We ran MS2 on ordered RuGe0.5Si0.5 in #225 and found that its enthalpy of formation is -0.5 eV per atom.